Simulation summary

According to PET-OMAD-S (machine-learned potential), PtCuAl$_2$ intermetallic (P2/m, #10) has a lowest q = 0 optical phonon frequency ν$_{opt}$ (minus sign if imaginary) of 96.67 cm^-1, an α$_V$/3 (300 K) of 10.43 ppm/°C, an overall Grueneisen parameter (T = 300 K) of 1.582, a constant-pressure heat capacity (Cp) at 300 K of 93.48 J/(mol K) and a S_298.15 of 128.60 J/(mol K). According to PET-OMAD-S (machine-learned potential), the thallium bismuth sulfide TlBiS$_2$ (R$\bar{3}$m, #166) has a lowest q = 0 optical phonon frequency ν$_{opt}$ (minus sign if imaginary) of 42.19 cm^-1, an α$_V$/3 (300 K) of 24.32 ppm/°C, an overall Grueneisen parameter (T = 300 K) of 2.030, a constant-pressure heat capacity (Cp) at 300 K of 100.72 J/(mol K) and a S_298.15 of 181.40 J/(mol K). At the PET-OMAD-S (machine-learned potential) level, LiIrGa2 (Fm-3m) shows a lowest q = 0 optical phonon frequency ν$_{opt}$ (minus sign if imaginary) of 144.9 cm^-1, an α$_V$/3 (300 K) of 13.86 ppm/°C, an overall Grueneisen parameter (T = 300 K) of 1.901, a constant-pressure heat capacity (Cp) at 300 K of 93.56 J/(mol K) and a S_298.15 of 131.12 J/(mol K). At the GGA-PBEsol level, the manganese boride Mn$_2$B (I4/mcm, #140) shows a lowest q = 0 optical phonon frequency ν$_{opt}$ (minus sign if imaginary) of 242.6 cm^-1, an α$_V$/3 (300 K) of 6.545 ppm/°C, an overall Grueneisen parameter (T = 300 K) of 1.755, a constant-pressure heat capacity (Cp) at 300 K of 60.09 J/(mol K) and a S_298.15 of 51.24 J/(mol K). When Mn2B (I4/mcm) is measured, the standard entropy is 66.4 J/(mol K) (tetragonal, 298 K). According to GGA-PBEsol, VPd$_2$ intermetallic (Immm, #71) has a lowest q = 0 optical phonon frequency ν$_{opt}$ (minus sign if imaginary) of 142.0 cm^-1, an α$_V$/3 (300 K) of 9.301 ppm/°C, an overall Grueneisen parameter (T = 300 K) of 2.181, a constant-pressure heat capacity (Cp) at 300 K of 73.32 J/(mol K) and a S_298.15 of 95.37 J/(mol K). According to GGA-PBEsol, LaHg$_2$ intermetallic (P6/mmm, #191) has a lowest q = 0 optical phonon frequency ν$_{opt}$ (minus sign if imaginary) of 47.33 cm^-1, an α$_V$/3 (300 K) of 21.62 ppm/°C, a linear thermal expansivity normal to the c-axis at 300 K of 8.932 ppm/°C, an α$_c$ at 300 K of 47.00 ppm/°C, an overall Grueneisen parameter (T = 300 K) of 2.217 and a constant-pressure heat capacity (Cp) at 300 K of 78.60 J/(mol K). At the GGA-PBEsol level, SrB6 (Pm-3m) shows a lowest q = 0 optical phonon frequency ν$_{opt}$ (minus sign if imaginary) of 160.1 cm^-1, an α$_V$/3 (300 K) of 4.711 ppm/°C, an overall Grueneisen parameter (T = 300 K) of 1.004, a constant-pressure heat capacity (Cp) at 300 K of 94.64 J/(mol K) and a S_298.15 of 80.64 J/(mol K). When it is measured, the linear thermal expansion coefficient is 6.7 10⁻⁶/K (CaB6 type). At the PET-OMAD-S (machine-learned potential) level, low cristobalite (SiO$_2$) (at 3 GPa) shows a lowest q = 0 optical phonon frequency ν$_{opt}$ (minus sign if imaginary) of 70.25 cm^-1, an α$_V$/3 (300 K) of 19.05 ppm/°C, an overall Grueneisen parameter (T = 300 K) of 0.771, a constant-pressure heat capacity (Cp) at 300 K of 45.36 J/(mol K) and a S_298.15 of 43.14 J/(mol K). Measurements on SiO2 (cristobalite (low-temperature form), P41212) at ambient pressure find a standard entropy of 10.35 cal/(mol K). Measurements on SiO2 (low cristobalite, P41212) at ambient pressure find a heat capacity of 45 J/(mol K) (298 K). Measurements on SiO2 (α, P3121) at ambient pressure find a Grüneisen parameter of 0.7 (high-temperature limit, thermal expansion data). Measurements on SiO2 (α-cristobalite, P41212) at ambient pressure find a linear thermal expansion coefficient of 12.5 10⁻⁶/K (293 to 373 K). At the GGA-PBEsol level, the mercury zinc sulfide HgZnS$_2$ (R3m, #160) shows a lowest q = 0 optical phonon frequency ν$_{opt}$ (minus sign if imaginary) of 37.76 cm^-1, an α$_V$/3 (300 K) of 5.163 ppm/°C, an overall Grueneisen parameter (T = 300 K) of 0.597, a constant-pressure heat capacity (Cp) at 300 K of 92.48 J/(mol K) and a S_298.15 of 146.08 J/(mol K). According to GGA-PBEsol, AlBN$_2$ (P$\bar{4}$m2, #115) has a lowest q = 0 optical phonon frequency ν$_{opt}$ (minus sign if imaginary) of 423.5 cm^-1, an α$_V$/3 (300 K) of 3.321 ppm/°C, a linear thermal expansivity normal to the c-axis at 300 K of 3.914 ppm/°C, an α$_c$ at 300 K of 2.136 ppm/°C, an overall Grueneisen parameter (T = 300 K) of 1.002 and a constant-pressure heat capacity (Cp) at 300 K of 51.84 J/(mol K). According to PET-OMAD-S (machine-learned potential), beta-F$_2$Pb has a lowest q = 0 optical phonon frequency ν$_{opt}$ (minus sign if imaginary) of 104.9 cm^-1, an α$_V$/3 (300 K) of 34.89 ppm/°C, an overall Grueneisen parameter (T = 300 K) of 3.153, a constant-pressure heat capacity (Cp) at 300 K of 78.24 J/(mol K) and a S_298.15 of 114.66 J/(mol K). Experiment gives it a linear thermal expansion coefficient of 29 10⁻⁶/K (β, 300 K), a Grüneisen parameter of 2.08 (fluorite, thermal expansion data), a heat capacity of 74.28 J/(mol K) (fluorite, 300 K) and a standard entropy of 114.4 J/(mol K) (β, 298.15 K). At the GGA-PBEsol level, CaCl2-type CaBr$_2$ shows a lowest q = 0 optical phonon frequency ν$_{opt}$ (minus sign if imaginary) of 37.53 cm^-1, an α$_V$/3 (300 K) of 21.90 ppm/°C, an overall Grueneisen parameter (T = 300 K) of 1.139, a constant-pressure heat capacity (Cp) at 300 K of 74.10 J/(mol K) and a S_298.15 of 135.69 J/(mol K). In the lab, it shows a heat capacity of 75.04 J/(mol K) (single crystal, 298 K) and a standard entropy of 130 J/(mol K) (single crystal, 298 K). At the PET-OMAD-S (machine-learned potential) level, iron pyrite (FeS$_2$) (at 20 GPa) shows a lowest q = 0 optical phonon frequency ν$_{opt}$ (minus sign if imaginary) of 220.0 cm^-1, an α$_V$/3 (300 K) of 5.644 ppm/°C, an overall Grueneisen parameter (T = 300 K) of 1.580, a constant-pressure heat capacity (Cp) at 300 K of 57.60 J/(mol K) and a S_298.15 of 44.01 J/(mol K). As measured, FeS2 (Pa-3) at ambient pressure has a Grüneisen parameter of 1.5 (at normal volume (V/V0 = 1)). As measured, FeS2 (pyrite, Pa-3) at ambient pressure has a linear thermal expansion coefficient of 9.13 10⁻⁶/K (313 K), a heat capacity of 62.2 J/(mol K) (298.15 K) and a standard entropy of 53 J/(mol K) (298 K). According to GGA-PBE, cubic Li$_2$S (at 5 GPa) has a lowest q = 0 optical phonon frequency ν$_{opt}$ (minus sign if imaginary) of 379.5 cm^-1, an α$_V$/3 (300 K) of 14.95 ppm/°C, an overall Grueneisen parameter (T = 300 K) of 1.127, a constant-pressure heat capacity (Cp) at 300 K of 61.02 J/(mol K) and a S_298.15 of 53.61 J/(mol K). Experiment gives Li2S (cubic, Fm-3m) at ambient pressure a standard entropy of 63 J/(mol K). At the GGA-PBEsol level, A15 V$_3$Sb shows a lowest q = 0 optical phonon frequency ν$_{opt}$ (minus sign if imaginary) of 110.5 cm^-1, an α$_V$/3 (300 K) of 8.050 ppm/°C, an overall Grueneisen parameter (T = 300 K) of 1.737, a constant-pressure heat capacity (Cp) at 300 K of 93.76 J/(mol K) and a S_298.15 of 106.88 J/(mol K). At the GGA-PBEsol level, TiW2 (I4/mmm) shows a lowest q = 0 optical phonon frequency ν$_{opt}$ (minus sign if imaginary) of 157.7 cm^-1, an α$_V$/3 (300 K) of 5.717 ppm/°C, an overall Grueneisen parameter (T = 300 K) of 1.538, a constant-pressure heat capacity (Cp) at 300 K of 72.45 J/(mol K) and a S_298.15 of 95.43 J/(mol K).